DFT results

## KI (Fm-3m), on the r2SCAN+rVV10 structure
DD-RSH-CAM with spin-orbit coupling results
theoretical band gap: 6.39 eV
expt.: band gap 6.3 eV (rocksalt, 80 K, direct, Γ15(3/2)-Γ1 interband threshold, optical absorption)

## monoclinic CaCr2Se4 (P2/m), T/K = 600
r²SCAN results
frequency ω at which the normalized cumulative κL of 100 nm grains reaches 50%: 82 1/cm
frequency ω at which the normalized cumulative κL of 100 nm grains reaches 90%: 166 1/cm

## rhombohedral LaO6Pb2Ta (R-3)
LDA results
remark: doubtful: it includes the strain energy of another functional's geometry
enthalpy of formation: -2.58 eV/atom

## Co3Pd2Ge3 (P3m1), on the lattice of Co3Pd2Ni3
PBEsol results
mean nearest-neighbour distance: 2.438 Å
average of the 12 shortest interatomic distances from the Ge site: 2.532 Å